Calculated properties

| crystal | symmetry | method | conventional cell volume (Z = 2) [Å³] |
|---|---|---|---|
| CsRbFeF₆ | I-4m2, No. 119 | r²SCAN+U | 336.6 |